CrCoLiO4 [P41, tetragonal] by r2SCAN meta-GGA => cell volume V (Z = 4) 259.8 Å³, volume per atom 9.280 Å³
AlRu2Lu2 [Immm, orthorhombic] by r2SCAN meta-GGA => cell volume V 190.6 Å³, number of atoms in the cell 10, volume per atom 19.06 Å³
Y6C2I7 [C2/m, monoclinic] by r2SCAN+rVV10 => cell volume V 878.7 Å³, number of atoms in the cell 30
RuRh2TeS [P4mm, tetragonal] by r2SCAN meta-GGA => cell volume V (5 atoms) 85.00 Å³
Zn5La [P6/mmm, hexagonal] by DFT (PBE) => cell volume V 105.8 Å³, number of atoms in the cell 6, volume per atom 17.63 Å³
CoHfSiGe [Pm, monoclinic] by DFT (PBEsol) => cell volume V 119.8 Å³, number of formula units Z 2
magnetoplumbite-type lanthanum hexaferrite by r2SCAN+U => cell volume V (64 atoms) 690.6 Å³
ZrLa2S5 [Pnma, orthorhombic] by r2SCAN0 => cell volume V 705.9 Å³, number of atoms in the cell 32
sodium octaborate [P21/c, monoclinic] by r2SCANh => cell volume V 955.9 Å³, number of atoms in the cell 92
Ta6ON5 [I4/mmm, tetragonal] by DFT (PBEsol) => cell volume V 298.2 Å³, number of formula units Z 2
RbNa2MnO4 [I-4] by DFT (PBEsol) => cell volume V (16 atoms) 269.6 Å³, volume per atom 16.85 Å³
Pd3Ca4Si [Pmm2, orthorhombic] by r2SCAN meta-GGA => cell volume V 193.2 Å³, number of formula units Z 1
Li2BaSbP [I4mm] by r2SCAN meta-GGA => cell volume V (10 atoms) 235.4 Å³
LuClI2 [P21/m, monoclinic] by HSE06+D3(BJ) => cell volume V (8 atoms) 257.3 Å³
Sn3Si3N8 [Cc, monoclinic] by revPBE0 => cell volume V (56 atoms) 750.5 Å³
Sn2S3Se [C2/m, monoclinic] by rVV10 => cell volume V (24 atoms) 599.2 Å³
CoPtCu4 [R-3m] by DFT (PBEsol) => cell volume V (hexagonal axes, Z = 3) 258.5 Å³, volume per atom 14.36 Å³
Pd2Ge2SeS [P21, monoclinic] by PET-OMat-S (machine-learned potential) => cell volume V 220.8 Å³, number of formula units Z 2
L12 Ni3Pt [Pm-3m, cubic] by DFT-LDA => cell volume V 45.26 Å³, number of formula units Z 1, volume per atom 11.31 Å³
RhLiS2 [P-3m1, trigonal] by r2SCAN meta-GGA => cell volume V 62.56 Å³, number of formula units Z 1, volume per atom 15.64 Å³
antiperovskite Sr3GeO [Pnma, orthorhombic] by r2SCAN meta-GGA => cell volume V 518.0 Å³, number of formula units Z 4
PtCaSb [Pnma, orthorhombic] by r2SCAN meta-GGA => cell volume V (Z = 4) 267.8 Å³, volume per atom 22.32 Å³
ZrTaGe2Si2 [C2/m] by r2SCAN meta-GGA => cell volume V (Z = 2) 198.8 Å³
gallium monoselenide [Pnnm, orthorhombic] by r2SCAN50 => cell volume V 205.4 Å³, number of atoms in the cell 8